According to r²SCAN, Ba2ReO3N (space group Cmcm) has a distance to the convex hull of 0.0 meV atom⁻¹, a cohesive energy per atom of 5.73 eV/atom, a total DOS at the Fermi energy of 0.32 per eV per atom, a band value of the electronic specific heat coefficient of 5.25 mJ/(mol K²), a mass per unit volume of 8.07 g/cm³ and a formation energy E_f calculated with spin–orbit coupling (SOC) of -2.163 eV/atom.

According to r²SCAN, hexagonal CuSnY (space group P6_3/mmc) has a distance to the convex hull of 50 meV atom⁻¹, a cohesive energy per atom of 4.39 eV/atom, a total DOS at the Fermi energy of 0.28 per eV per atom, a band value of the electronic specific heat coefficient of 1.98 mJ/(mol K²), a mass per unit volume of 6.86 g/cm³ and a formation energy E_f calculated with spin–orbit coupling (SOC) of -0.633 eV/atom.

According to r²SCAN+rVV10, tetragonal La2OScY (space group P4/mmm) has a distance to the convex hull of 41 meV atom⁻¹, a cohesive energy per atom of 5.24 eV/atom, a total DOS at the Fermi energy of 0.81 per eV per atom, a band value of the electronic specific heat coefficient of 9.50 mJ/(mol K²) and a mass per unit volume of 5.59 g/cm³.

According to r²SCAN, monoclinic Fe3Ir2 (space group C2/m) has a distance to the convex hull of 99 meV atom⁻¹, a cohesive energy per atom of 5.74 eV/atom, a total DOS at the Fermi energy of 0.61 per eV per atom, a band value of the electronic specific heat coefficient of 7.15 mJ/(mol K²), a mass per unit volume of 14.09 g/cm³ and a formation energy E_f calculated with spin–orbit coupling (SOC) of -0.087 eV/atom.

According to r²SCAN, MgNb4Pt5 (space group P4/mmm) has a distance to the convex hull of 5 meV atom⁻¹, a cohesive energy per atom of 6.33 eV/atom, a total DOS at the Fermi energy of 0.40 per eV per atom, a band value of the electronic specific heat coefficient of 9.3 mJ/(mol K²), a mass per unit volume of 14.22 g/cm³ and a formation energy E_f calculated with spin–orbit coupling (SOC) of -0.734 eV/atom.

According to r²SCAN, orthorhombic Fe5NiTa6 (space group Immm) has a distance to the convex hull of 86 meV atom⁻¹, a cohesive energy per atom of 6.36 eV/atom, a total DOS at the Fermi energy of 0.64 per eV per atom, a band value of the electronic specific heat coefficient of 18.1 mJ/(mol K²), a mass per unit volume of 13.69 g/cm³ and a formation energy E_f calculated with spin–orbit coupling (SOC) of -0.059 eV/atom.

At the r²SCAN level, Sc6CoGa5 (space group Cmmm) shows a distance to the convex hull of 19 meV atom⁻¹, a cohesive energy per atom of 4.20 eV/atom, a total DOS at the Fermi energy of 0.45 per eV per atom, a band value of the electronic specific heat coefficient of 12.7 mJ/(mol K²) and a mass per unit volume of 5.14 g/cm³.

According to r²SCAN, BaSr3Al8 (space group P3m1) has a distance to the convex hull of 59 meV atom⁻¹, a cohesive energy per atom of 3.25 eV/atom, a total DOS at the Fermi energy of 0.43 per eV per atom, a band value of the electronic specific heat coefficient of 12.1 mJ/(mol K²) and a mass per unit volume of 3.51 g/cm³.

According to r²SCAN, orthorhombic Ba3In2Sn9 (space group Immm) has a distance to the convex hull of 95 meV atom⁻¹, a cohesive energy per atom of 3.24 eV/atom, a total DOS at the Fermi energy of 0.37 per eV per atom, a band value of the electronic specific heat coefficient of 12.3 mJ/(mol K²), a mass per unit volume of 6.35 g/cm³ and a formation energy E_f calculated with spin–orbit coupling (SOC) of -0.369 eV/atom.

At the r²SCAN level, Fe2NiPd (space group I4/mmm) shows a distance to the convex hull of 30 meV atom⁻¹, a cohesive energy per atom of 4.61 eV/atom, a total DOS at the Fermi energy of 0.62 per eV per atom, a band value of the electronic specific heat coefficient of 5.88 mJ/(mol K²) and a mass per unit volume of 9.22 g/cm³.

According to r²SCAN, orthorhombic Au5GeMg2 (space group Cmmm) has a distance to the convex hull of 93 meV atom⁻¹, a cohesive energy per atom of 3.34 eV/atom, a total DOS at the Fermi energy of 0.26 per eV per atom, a band value of the electronic specific heat coefficient of 4.88 mJ/(mol K²), a mass per unit volume of 13.16 g/cm³ and a formation energy E_f calculated with spin–orbit coupling (SOC) of -0.296 eV/atom.

According to r²SCAN, tetragonal B2CoTa2 (space group P4/mbm) has a distance to the convex hull of 18 meV atom⁻¹, a cohesive energy per atom of 7.31 eV/atom, a total DOS at the Fermi energy of 0.31 per eV per atom, a band value of the electronic specific heat coefficient of 3.70 mJ/(mol K²), a mass per unit volume of 13.16 g/cm³ and a formation energy E_f calculated with spin–orbit coupling (SOC) of -0.706 eV/atom.